DFT results

When Mg₅SeS₄ (space group No. 139) is calculated with Boltzmann equation in r2SCAN, the fractional contribution of intermode tunnelling to κ_ph at T = 300 K from the phonon Boltzmann equation in r2SCAN is 6.15 %, the ratio of maximum to minimum directional lattice thermal conductivity at 300 K from the Boltzmann transport equation with the r2SCAN functional is 1.45, the lowest directional κ_L at 300 K (r2SCAN, phonon BTE) is 5.76 W/mK, the average phonon linewidth-to-frequency ratio at 300 K from the Boltzmann transport equation with r2SCAN is 2.12 % and the BTE-calculated mean phonon thermal conductivity κ_ph at 300 K using the r²SCAN functional is 7.50 W/mK.
We ran Boltzmann equation in r2SCAN on beryllium silicon nitride (space group No. 26) and found that its fractional contribution of intermode tunnelling to κ_ph at T = 300 K from the phonon Boltzmann equation in r2SCAN is 0.06 %, its ratio of maximum to minimum directional lattice thermal conductivity at 300 K from the Boltzmann transport equation with the r2SCAN functional is 1.94, its lowest directional κ_L at 300 K (r2SCAN, phonon BTE) is 141.45 W/mK, its average phonon linewidth-to-frequency ratio at 300 K from the Boltzmann transport equation with r2SCAN is 0.15 % and its r2SCAN direction-averaged lattice thermal conductivity κ_L at 300 K is 195.0 W/mK.
When copper beryllium gallium selenide (CuBe₂GaSe₄) (space group No. 121) is calculated with Boltzmann equation in r2SCAN, the fractional contribution of intermode tunnelling to κ_ph at T = 300 K from the phonon Boltzmann equation in r2SCAN is 0.66 %, the maximum-to-minimum directional phonon thermal conductivity ratio at 300 K from the r²SCAN functional is 1.17, the smallest principal value of the lattice thermal conductivity tensor at 300 K calculated with the r²SCAN functional is 15.25 W/mK, the mean phonon Γ/ω (r2SCAN, 300 K) is 0.9 % and the BTE-calculated mean phonon thermal conductivity κ_ph at 300 K using the r²SCAN functional is 16.96 W/mK.
When SrLaMgTaO₆ (space group No. 7) is calculated with Boltzmann equation in r2SCAN, the fractional contribution of intermode tunnelling to κ_ph at T = 300 K from the phonon Boltzmann equation in r2SCAN is 13.70 %, the maximum-to-minimum directional phonon thermal conductivity ratio at 300 K from the r²SCAN functional is 1.19, the smallest principal value of the lattice thermal conductivity tensor at 300 K calculated with the r²SCAN functional is 3.15 W/mK, the mean phonon Γ/ω (r2SCAN, 300 K) is 2.8 % and the BTE-calculated mean phonon thermal conductivity κ_ph at 300 K using the r²SCAN functional is 3.50 W/mK.